Computed values

We ran DFT-r2SCAN on La$_{2}$PdAg in P2$_{1}$/m and found that its mean Bader charge (La) is 1.35 e, its mean Bader charge (Pd) is -1.52 e and its mean Bader charge (Ag) is -1.18 e.